HSE06 run on Li4Cr3Sn2V3O16 (space group P1) finished: largest absolute integrated magnetization in any Cr atomic sphere = 2.45 μ_B, largest absolute integrated magnetization in any V atomic sphere = 1.47 μ_B
HSE06 run on Sr16Ti12O39 (space group P1) finished: largest absolute integrated magnetization in any Ti atomic sphere = 0.53 μ_B
HSE06 run on Mn5VCl12 (space group C2/m) finished: largest absolute integrated magnetization in any Mn atomic sphere = 4.50 μ_B, largest absolute integrated magnetization in any V atomic sphere = 2.50 μ_B
HSE06 run on CuMoSbO6 (space group P4_2nm) finished: largest absolute integrated magnetization in any Cu atomic sphere = 0.77 μ_B, largest absolute integrated magnetization in any Mo atomic sphere = 0.51 μ_B
HSE06 run on YCoF5 (space group C2/c) finished: largest absolute integrated magnetization in any Co atomic sphere = 2.63 μ_B
HSE06 run on KLiAgF6 (space group C2) finished: largest absolute integrated magnetization in any Ag atomic sphere = 0.38 μ_B, largest absolute integrated magnetization in any F atomic sphere = 0.23 μ_B
HSE06 run on Na2YTiS4 (space group P2/m) finished: largest absolute integrated magnetization in any Ti atomic sphere = 0.85 μ_B
HSE06 run on AgCoF5 (space group C2/m) finished: largest absolute integrated magnetization in any Co atomic sphere = 3.15 μ_B, largest absolute integrated magnetization in any Ag atomic sphere = 0.62 μ_B